Simulation summary

La2Pt6Sn in C2/m, no. 12 by DFT (r2SCAN) => Pt–Sn nearest-neighbor distance 2.63 Å, La–Pt nearest-neighbor distance 3.02 Å
LiVO(PO4)·2H2O in Cmce by hybrid DFT (HSE06) => calculated E_g 3.90 eV
Ba2AuP in Fm-3m by r²SCAN+rVV10 shifted to the HSE06 gap => direct optical absorption coefficient α at λ = 589 nm 46 per μm, ideal solar cell efficiency for a 0.5 μm thick absorber with direct absorption only 24.1 %
La2Cu3Al5 in P4mm, no. 99 by DFT (r2SCAN) => mean atomic volume 19.1 Å³/atom
Ruddlesden–Popper Sr3Ti2O7 in I4/mmm, no. 139, Cl incorporated on the O sublattice (Cl(O)), Wyckoff site 4e at 0, 0, 0.31, growth conditions giving the lowest defect formation energy by r²SCAN with HSE06 band edges (remark: further charges may be stable) => ΔE_f(q = +1) with the Fermi energy at the VBM -2.36 eV
2H-CuScO2 in P63/mmc, no. 194, C incorporated on the O sublattice (C(O)) by r²SCAN with HSE06 band edges (remark: further charges may be stable) => free-to-bound emission linewidth at room temperature (electron capture in charge state 0) 0.47 eV
Mg6AuZn in I4/mmm, no. 139 by PET-OMat-S (machine-learned potential) => lowest optical phonon frequency at Γ (imaginary shown as negative) 44.74 cm^-1
Dy2CdGe2 in P4/mbm, no. 127 by DFT (PBEsol) => mass density 9.03 g/cm3, electronic density of states at the Fermi level N(E_F) 0.32 per eV per atom
K3Ca2UTe6 in C2/m, no. 12 by hybrid DFT (HSE06) => calculated smallest direct band-gap energy E_g,dir 1.62 eV
CuAuGa2O4 in P-6m2, no. 187, Ga vacancy (V(Ga)), under the most favorable growth conditions for the defect by r²SCAN with HSE06 band edges => ΔE_f(q = 0) with the Fermi energy at the VBM 3.51 eV, ΔE_f(q = -1) with the Fermi energy at the VBM 3.57 eV, ΔE_f(q = -2) with the Fermi energy at the VBM 3.80 eV, ΔE_f(q = -3) with the Fermi energy at the VBM 4.40 eV
CdGaSbTe in R3m, holes by r²SCAN with spin–orbit coupling (remark: The undoped crystal's own electrons and holes change the coefficient by 10 μV/K or more up to 10¹⁸ per cm³ at 300 K, up to 10¹⁹ at 600 K and up to 10¹⁹ at 900 K, and the second set's often at heavier doping and lower temperature too. Those values, of which some even have their sign reversed, hang on the gap, and on giving electrons and holes the same relaxation time. r2SCAN usually makes a gap too narrow. HSE06 gives these bands a gap of 0.41 eV) => peak thermoelectric power factor per relaxation time at room temperature 3.9 ×10¹⁰ W/(m K² s), peak thermoelectric power factor per relaxation time at 600 K 13 ×10¹⁰ W/(m K² s), peak thermoelectric power factor per relaxation time at 900 K 26 ×10¹⁰ W/(m K² s)
copper aluminum oxide (10-10) [P63/mmc]/strontium hydride chloride (001) [P4/nmm] stack by r²SCAN+rVV10 => work of separation per unit area 0.285 J/m2, shortest distance across the interface 2.96 Å, interfacial dipole shift 0.0116 eV
La2Pd5Ag in I4/mmm, no. 139 by DFT (r2SCAN) => electric field gradient V_zz at La -1.93 ×10²¹ V/m², (V_xx − V_yy)/V_zz at the La site 0.33, magnitude of the La quadrupole coupling constant 9.61 MHz, max. NQR freq. (La) 2.04 MHz, electric field gradient V_zz at Ag -10.3 ×10²¹ V/m², (V_xx − V_yy)/V_zz at the Ag site 0.00
Ni3Rh3Pt in R-3 by DFT (r2SCAN) => average QTAIM atomic volume of Ni 10.5 Å3, average QTAIM atomic volume of Rh 14.0 Å3, average QTAIM atomic volume of Pt 16.3 Å3
Fe2CoPt in I4/mmm, no. 139 by DFT (r2SCAN) => modulus of the Fe atomic spin moment with SO coupling 3.19 Bohr magnetons, modulus of the Co atomic spin moment with SO coupling 1.93 Bohr magnetons, modulus of the Pt atomic spin moment with SO coupling 0.44 Bohr magnetons, total spin moment (SOC included) 8.39 μB per formula unit
BaC2O4·H2O in C2/m, no. 12 by DFT (r2SCAN) => mean Bader charge on barium atoms 1.70 e, mean Bader charge on hydrogen atoms 0.63 e, mean Bader charge on carbon atoms 1.73 e, mean Bader charge on oxygen atoms -1.28 e
Cs2AgPdBr5 in P4/mmm, no. 123 by r²SCAN+rVV10 => basal-plane hole effective mass 0.33 m₀, effective hole mass along the crystallographic c axis 0.69 m₀
lanthanum niobate (010) [C2/c]/tantalum(V) nitride (110) [Cmcm] stack by r²SCAN+rVV10 => work of separation per unit area 1.42 J/m2, shortest distance across the interface 2.06 Å, interfacial dipole shift -1.02 eV
Ba3Ge2N2 in P21/m, no. 11 by HSE06 with spin–orbit coupling => electrical conductivity divided by relaxation time (undoped, third-best conducting axis, 300 K) 2.7 ×10¹⁸ per Ω m s, electrical conductivity divided by relaxation time (undoped, third-best conducting axis, 600 K) 2.7 ×10¹⁸ per Ω m s, electrical conductivity divided by relaxation time (undoped, third-best conducting axis, 900 K) 2.7 ×10¹⁸ per Ω m s
F-43m InP(110) on P-4m2 InGaP2(100) [zincblende (110)] by r²SCAN+rVV10 (remark: not checked against measurements) => VBO (InP − InGaP2) 0.01 eV, CBO (InP − InGaP2) -0.32 eV
Zn2Ga2O5 in R3m, no. 160 by DFT (r2SCAN) => barrier height for polarisation switching, upper bound 133 meV/atom, upper bound on the polar well depth 122 meV/atom, energy difference ΔE (non-polar reference minus polar structure) 122 meV/atom
aluminum nitride (0001)A [P63mc]/RbSmO2(0001) [R-3m] stack by r²SCAN+rVV10 => work of separation per unit area 0.55 J/m2, shortest distance across the interface 2.94 Å, interfacial dipole shift 1.28 eV
HgCd2F6 in P42/mnm, no. 136 by DFT (r2SCAN) => electron density-of-states effective mass 0.45 m₀, CB effective density of states at room temperature 7.5e+18 per cm³, gap to the next-higher conduction band 1.40 eV, m_h* 3.6 m₀, hole DOS mass m_dh 14 m₀, effective density of states in the valence band at room temperature 1.4e+21 per cm³
Ti2WN2 in P4/nmm by DFT (r2SCAN) => bulk elastic modulus 291 GPa
BaSrCa3O5 in Cm, no. 8 by r²SCAN+D3(BJ) (remark: doubtful) => harmonic average of the effective mass of holes over crystal directions 0.949 m₀
In0.5625Al0.4375As0.125P0.875/In0.375Al0.625P on GaAs0.8125P0.1875(001) by HSE06 with spin–orbit coupling => CBO (In0.375Al0.625P − In0.5625Al0.4375As0.125P0.875) -0.122 eV, VBO (In0.5625Al0.4375As0.125P0.875 − In0.375Al0.625P) 0.255 eV, calculated bandgap of In0.5625Al0.4375As0.125P0.875 2.059 eV, calculated bandgap of In0.375Al0.625P 2.192 eV
V6MoFe in Cmmm, no. 65 by DFT (r2SCAN) => net magnetization 0.016 T, spin polarization P at the Fermi energy -17 %
YOAt in P4/nmm, no. 129 by r²SCAN+rVV10 => mean Bader charge on yttrium atoms 2.14 e, mean Bader charge on oxygen atoms -1.44 e, mean Bader charge on astatine atoms -0.70 e
La3Co2Ga4 in C2/m by DFT (r2SCAN) => Co–Ga nearest-neighbor distance 2.42 Å, La–Co nearest-neighbor distance 2.99 Å, La–Ga nearest-neighbor distance 3.18 Å
CsNb(PO4)2 in C2/m, no. 12, (001) face, terminated by a half-occupied layer of Cs over O by DFT (r2SCAN) => surface formation energy 0.25 J/m2
tetragonal Sr3Ru2O7 by DFT (r2SCAN) (remark: has imaginary modes) => largest imaginary phonon frequency -121 cm^-1
Cu4(PO4)3 in P-1, no. 2 by DFT (r2SCAN) => CBM effective mass 23.00 m₀